Computed values

calcium hafnium nitride Ca7HfN6 [Ibam] | DFT-r2SCAN | modulus of rigidity: 44.1 GPa | Young's modulus E: 113 GPa | Poisson's ratio: 0.28 | density: 3.75 g/cm^3 | modulus of hydrostatic compression: 83.2 GPa | universal anisotropy index A^U: 0.44
Ge1 La2 Mg1 N1 [P4/mmm] | DFT-r2SCAN | modulus of rigidity: 49.1 GPa | Young's modulus E: 122 GPa | Poisson's ratio: 0.24 | density: 5.77 g/cm^3 | modulus of hydrostatic compression: 78.6 GPa | universal anisotropy index A^U: 0.39
BaCa2Zn4 intermetallic [Immm] | DFT-r2SCAN | modulus of rigidity: 12.5 GPa | Young's modulus E: 33.2 GPa | Poisson's ratio: 0.32 | density: 4.17 g/cm^3 | modulus of hydrostatic compression: 30.9 GPa | universal anisotropy index A^U: 0.71
niobium vanadium phosphide Nb2V3P2 [C2/m] | DFT-r2SCAN | modulus of rigidity: 95.9 GPa | Young's modulus E: 250 GPa | Poisson's ratio: 0.31 | density: 6.74 g/cm^3 | modulus of hydrostatic compression: 214 GPa | universal anisotropy index A^U: 0.70
C22H22CoN4O6 [P-1] | r²SCAN+rVV10 | modulus of rigidity: 6.1 GPa | Young's modulus E: 16.3 GPa | Poisson's ratio: 0.33 | density: 1.53 g/cm^3 | modulus of hydrostatic compression: 12.6 GPa | universal anisotropy index A^U: 6.2
Ba2Pd7Al12 intermetallic [P-6] | DFT-r2SCAN | modulus of rigidity: 33.7 GPa | Young's modulus E: 90.7 GPa | Poisson's ratio: 0.35 | density: 5.94 g/cm^3 | modulus of hydrostatic compression: 98.5 GPa | universal anisotropy index A^U: 0.14
Ir5Ga6 intermetallic [Immm] | DFT-r2SCAN | modulus of rigidity: 78.1 GPa | Young's modulus E: 208 GPa | Poisson's ratio: 0.33 | density: 14.3 g/cm^3 | modulus of hydrostatic compression: 206 GPa | universal anisotropy index A^U: 0.14
CoRuRh2 intermetallic [P4/mmm] | DFT-r2SCAN | modulus of rigidity: 151 GPa | Young's modulus E: 378 GPa | Poisson's ratio: 0.25 | density: 11.6 g/cm^3 | modulus of hydrostatic compression: 257 GPa | universal anisotropy index A^U: 0.34
Sc3Pd2Al7 intermetallic [R-3m] | DFT-r2SCAN | modulus of rigidity: 70.3 GPa | Young's modulus E: 173 GPa | Poisson's ratio: 0.23 | density: 4.30 g/cm^3 | modulus of hydrostatic compression: 108 GPa | universal anisotropy index A^U: 0.04
beta-CaP2O6 | DFT-r2SCAN | modulus of rigidity: 33.9 GPa | Young's modulus E: 84.7 GPa | Poisson's ratio: 0.25 | density: 2.86 g/cm^3 | modulus of hydrostatic compression: 56.5 GPa | universal anisotropy index A^U: 0.10 [lab value: density = 2.872 g/cm³ (monoclinic, crystalline polyphosphate fibre); CaP2O6 (amorphous): Young's modulus = 55.3 GPa (293 K)]
Ba5PdAg2 [C2/c] | DFT-r2SCAN | modulus of rigidity: 6.6 GPa | Young's modulus E: 17.5 GPa | Poisson's ratio: 0.32 | density: 4.90 g/cm^3 | modulus of hydrostatic compression: 15.9 GPa | universal anisotropy index A^U: 0.87
V6CoRu intermetallic [Pm-3] | DFT-r2SCAN | modulus of rigidity: 106 GPa | Young's modulus E: 277 GPa | Poisson's ratio: 0.30 | density: 7.52 g/cm^3 | modulus of hydrostatic compression: 233 GPa | universal anisotropy index A^U: 0.33
Cd1 Ge2 Mg1 P4 [I-4] | DFT-r2SCAN | modulus of rigidity: 37 GPa | Young's modulus E: 95 GPa
La [R-3m] | DFT-r2SCAN | modulus of rigidity: 14.1 GPa | Young's modulus E: 35.4 GPa | Poisson's ratio: 0.25 | density: 6.15 g/cm^3 | modulus of hydrostatic compression: 23.9 GPa | universal anisotropy index A^U: 0.37 [lab value: La (A3 (hexagonal), P63/mmc): Poisson's ratio = 0.288; La (P63/mmc): bulk modulus = 24.3 GPa (298 K, isothermal); La (dhcp, P63/mmc): shear modulus = 14.9 GPa, Young's modulus = 38 GPa; La (α, P63/mmc): density = 6.19 g/cm³]
UOsTe [F-43m] | r²SCAN+rVV10 | modulus of rigidity: 41 GPa | Young's modulus E: 113 GPa
manganese platinum oxide Mn2PtO6 [Pbcn] | r²SCAN+U | modulus of rigidity: 129 GPa | Young's modulus E: 327 GPa
Ge1 Pd5 Si1 [P4/mmm] | DFT-r2SCAN | modulus of rigidity: 67.5 GPa | Young's modulus E: 180 GPa | Poisson's ratio: 0.33 | density: 10 g/cm^3 | modulus of hydrostatic compression: 178 GPa | universal anisotropy index A^U: 0.40
gallium chromium oxide Ga4Cr2O9 [P-3c1] | DFT-r2SCAN | modulus of rigidity: 112 GPa | Young's modulus E: 289 GPa
lithium silver oxide LiAg3O2 [Ibam] | DFT-r2SCAN | modulus of rigidity: 21.5 GPa | Young's modulus E: 59.1 GPa | Poisson's ratio: 0.38 | density: 7.18 g/cm^3 | modulus of hydrostatic compression: 79.0 GPa | universal anisotropy index A^U: 1.3 [lab value: density = 7.04 g/cm³]
nickel gallium germanide Ni9Ga2Ge [P4/mmm] | DFT-r2SCAN | modulus of rigidity: 100 GPa | Young's modulus E: 259 GPa | Poisson's ratio: 0.29 | density: 9.26 g/cm^3 | modulus of hydrostatic compression: 207 GPa | universal anisotropy index A^U: 0.53
γ′-Cu3Al | DFT-r2SCAN | modulus of rigidity: 53 GPa | Young's modulus E: 143 GPa [lab value: Cu3Al (bcc, Im-3m): Young's modulus = 81.4 GPa (polycrystal, 873 K)]
AgAu5Ge [P4/mmm] | DFT-r2SCAN | modulus of rigidity: 18.8 GPa | Young's modulus E: 53.6 GPa | Poisson's ratio: 0.43 | density: 15.2 g/cm^3 | modulus of hydrostatic compression: 122 GPa | universal anisotropy index A^U: 0.58
YNbGa intermetallic [P4/nmm] | DFT-r2SCAN | modulus of rigidity: 37.9 GPa | Young's modulus E: 99.5 GPa | Poisson's ratio: 0.31 | density: 6.37 g/cm^3 | modulus of hydrostatic compression: 87.2 GPa | universal anisotropy index A^U: 5.6
Br5 Hg6 Se4 Tl1 [I4/m] | r²SCAN+rVV10 | modulus of rigidity: 7.9 GPa | Young's modulus E: 21.6 GPa | Poisson's ratio: 0.36 | density: 7.65 g/cm^3 | modulus of hydrostatic compression: 25.5 GPa | universal anisotropy index A^U: 0.44